orthorhombic LaCeTaN₄ (space group Cmcm, orthorhombic) | r²SCAN | unit cell volume (Z = 4): 409.4 Å³
orthorhombic AgTaS₃ (space group Cmcm, orthorhombic) | PBEsol | volume of the unit cell: 358.1 Å³ | number of formula units Z: 4
cubic ZrAg (space group Pm3̄m, cubic) | r²SCAN | cell volume V: 40.28 Å³ | number of formula units Z: 1
tetragonal LaCuOS (space group P4/nmm, tetragonal) | rVV10 | volume of the unit cell (8 atoms): 139.1 Å³